crystal & symmetry & case & lab value & functional & remark & result \\
\hline
AgGaHf & No. 187 & with the lattice vectors of HfPdGa & - & r2SCAN & - & lowest zone-center optical phonon frequency (negative if imaginary) 91.89 cm⁻¹ \\
NiAs-type titanium monoselenide & No. 194 & ε_biax = +1% in the (112̄0) plane & - & r2SCAN & - & lowest zone-center optical phonon frequency (negative if imaginary) 165.9 cm⁻¹ \\
LiZr₃ & No. 59 & - & - & PBEsol & - & lowest zone-center optical phonon frequency (negative if imaginary) 43.85 cm⁻¹ \\
SbSeZr & No. 71 & - & - & PBEsol & - & lowest zone-center optical phonon frequency (negative if imaginary) 81.64 cm⁻¹ \\
Mo₂V₅ & No. 139 & 10 GPa & - & PBEsol & - & lowest zone-center optical phonon frequency (negative if imaginary) 55.02 cm⁻¹ \\
ordered Hf₀.₅Zr₀.₅TiAs & No. 107 & - & - & PBEsol & - & lowest zone-center optical phonon frequency (negative if imaginary) 105.1 cm⁻¹ \\
mercury(II) oxide (HgO) & No. 154 & +2.4% axial strain along [0001] at fixed cross-section & - & r²SCAN+D3(BJ) & - & lowest zone-center optical phonon frequency (negative if imaginary) 36.34 cm⁻¹ \\
ordered Sc₀.₂In₀.₈N & No. 87 & - & - & PET-MAD-S 1.6 (machine-learned potential) & - & lowest zone-center optical phonon frequency (negative if imaginary) 139.9 cm⁻¹ \\
LuCuS2 & P3m1 & - & - & HSE06 & - & lowest zone-center optical phonon frequency (negative if imaginary) 75.26 cm⁻¹ \\
Sc8Zr2ZnHg & I4/mmm & +2% uniaxial strain along [110] & - & PBEsol & - & lowest zone-center optical phonon frequency (negative if imaginary) 59.84 cm⁻¹ \\
ordered SnS₀.₅Se₀.₅ & No. 141 & with the lattice vectors of Pb₂SSe & - & r2SCAN & - & lowest zone-center optical phonon frequency (negative if imaginary) -122.0 cm⁻¹ \\
CuGa3As2Se2 & P-4m2 & - & - & PET-OMat-S (machine-learned potential) & - & lowest zone-center optical phonon frequency (negative if imaginary) 57.40 cm⁻¹ \\
Ba₂CaLaSb₂ & No. 115 & - & - & PBEsol & - & lowest zone-center optical phonon frequency (negative if imaginary) 24.97 cm⁻¹ \\
AsB₄PSb₂ & No. 160 & uniaxial strain ∥ [112̄0]: +1% & - & r2SCAN & - & lowest zone-center optical phonon frequency (negative if imaginary) 82.31 cm⁻¹ \\
Ba₂NPtZn & No. 123 & - & - & LDA & - & lowest zone-center optical phonon frequency (negative if imaginary) 43.25 cm⁻¹ \\
AlAsPTl & No. 8 & - & - & PBEsol & - & lowest zone-center optical phonon frequency (negative if imaginary) 31.64 cm⁻¹ \\
Cd3ZnSe4 & R3m & at 4 GPa & - & PBEsol & - & lowest zone-center optical phonon frequency (negative if imaginary) 20.23 cm⁻¹ \\
Mo3Ni & Pm-3n & on the lattice of Ta3Ni & - & HSE06 & doubtful: the cells may be in different spin or electronic states, so their differences needn't come from the stated change & lowest zone-center optical phonon frequency (negative if imaginary) -102.3 cm⁻¹ \\
Ag₄S₄Ti & No. 121 & - & - & PBEsol & - & lowest zone-center optical phonon frequency (negative if imaginary) 17.71 cm⁻¹; one-third of the trace of the high-frequency dielectric tensor 8.262; static refractive index n(0) averaged over directions 2.874 \\
Cu₂InLaO₄ & No. 164 & +3% (0001) biaxial strain, out-of-plane dimension fixed & - & SevenNet-0 (machine-learned potential) & - & lowest zone-center optical phonon frequency (negative if imaginary) 34.99 cm⁻¹ \\
8H-silicon carbide & - & uniaxial strain ∥ [11̄00]: +1.5% & unstrained SiC (phase not stated): electronic permittivity 6.52 (300 K), refractive index 2.65 (visible) & r2SCAN & - & lowest zone-center optical phonon frequency (negative if imaginary) 114.0 cm⁻¹; one-third of the trace of the high-frequency dielectric tensor 6.623; static refractive index n(0) averaged over directions 2.574 \\
Au₃Mg₂Ni & No. 166 & - & - & PET-OMat-S (machine-learned potential) & - & lowest zone-center optical phonon frequency (negative if imaginary) -31.60 cm⁻¹ \\
HSbSr & No. 160 & - & - & PBEsol+D3 & - & lowest zone-center optical phonon frequency (negative if imaginary) 109.0 cm⁻¹ \\
Ag₃Pt & No. 221 & 4 GPa & - & HSE06 & - & lowest zone-center optical phonon frequency (negative if imaginary) 118.4 cm⁻¹ \\
SOCl2 & P21/m & at 1 GPa & - & r²SCAN+D3(BJ) & - & lowest zone-center optical phonon frequency (negative if imaginary) 50.76 cm⁻¹ \\
Ga₂PdPtZr₂ & No. 187 & - & - & PET-OMAD-S (machine-learned potential) & - & lowest zone-center optical phonon frequency (negative if imaginary) 53.53 cm⁻¹ \\
BiCdInMg & No. 47 & - & - & r2SCAN & - & lowest zone-center optical phonon frequency (negative if imaginary) -44.51 cm⁻¹ \\
In2AlGaSe4 & P1 & +1.6% biaxial strain in the (001) plane & - & r2SCAN & doubtful: this method may have relaxed the cell to another structure than the given one & lowest zone-center optical phonon frequency (negative if imaginary) 25.25 cm⁻¹ \\
Ba₃S₄Sn & No. 25 & 8 GPa & - & r2SCAN & - & lowest zone-center optical phonon frequency (negative if imaginary) 30.64 cm⁻¹; one-third of the trace of the high-frequency dielectric tensor 6.846; static refractive index n(0) averaged over directions 2.616 \\
Mo₄W₅ & No. 139 & ε_biax = -2% in the (100) plane & - & PET-OMAD-S (machine-learned potential) & - & lowest zone-center optical phonon frequency (negative if imaginary) 121.8 cm⁻¹ \\
CGe₃Si₂ & No. 44 & ε_biax = +0.5% in the (001) plane & - & r2SCAN & - & lowest zone-center optical phonon frequency (negative if imaginary) 107.3 cm⁻¹ \\
Na₂NiO₂Se₂Sr₂ & No. 139 & - & - & PBEsol & - & lowest zone-center optical phonon frequency (negative if imaginary) 78.20 cm⁻¹ \\